Computed values

GeSiC2 in Pmm2 | TPSS | heat of formation 0.6 eV per atom
Ba3SrHf2S8 in C2 | DFT-PBEsol | heat of formation -1.9 eV per atom
rhombohedral K2Sn2O3 in R-3m | hybrid DFT (HSE06) | heat of formation -1.4 eV per atom
Tl2MnGeF6 in Fm-3m | r2SCAN+U | heat of formation -2.3 eV per atom